When monoclinic ordered Sr3SbAs0.5P0.5 in #14 is calculated with r²SCAN+rVV10, the CV,m at 50 K is 61.5 J/(mol K), the CV,m at 100 K is 98.0 J/(mol K), the CV,m at 200 K is 116.5 J/(mol K), the CV,m at 298 K is 121.0 J/(mol K), the CV,m at 600 K is 123.5 J/(mol K) and the CV,m at 1000 K is 124.5 J/(mol K).
We ran r²SCAN+rVV10 on triclinic PbC4NH5S2 in #2 and found that its CV,m at 50 K is 40 J/(mol K), its CV,m at 100 K is 75 J/(mol K), its CV,m at 200 K is 118 J/(mol K), its CV,m at 298 K is 151 J/(mol K), its CV,m at 600 K is 218 J/(mol K) and its CV,m at 1000 K is 261 J/(mol K).
We ran r²SCAN on rhombohedral PdPt4S8 in #166 and found that its CV,m at 50 K is 72 J/(mol K), its CV,m at 100 K is 159 J/(mol K), its CV,m at 200 K is 257 J/(mol K), its CV,m at 298 K is 290 J/(mol K), its CV,m at 600 K is 315 J/(mol K) and its CV,m at 1000 K is 321 J/(mol K).
When orthorhombic Ca2Cu in #62 is calculated with r²SCAN+rVV10, the CV,m at 50 K is 29.1 J/(mol K), the CV,m at 100 K is 56.1 J/(mol K), the CV,m at 200 K is 69.3 J/(mol K), the CV,m at 298 K is 72.3 J/(mol K), the CV,m at 600 K is 74.1 J/(mol K) and the CV,m at 1000 K is 74.7 J/(mol K).